Calculated properties

PET-OMAD-S (machine-learned potential) predicts that Al2TeSe4 [I4/m] has a volume of the conventional unit cell of 350.4 Å³ and a number of formula units Z of 2. TM gives ordered Zr0.5Hf0.5Ru [P4/mmm] a volume of the conventional unit cell (4 atoms) of 67.60 Å³.